{"compound": "diamond cubic Si", "space_group": "Fd-3m", "system": "As on Si's site next to C on Si's site", "method": "r2SCAN", "ε(+/0) − E_v [eV]": 0.30, "ε(0/-) − E_v [eV]": 0.65}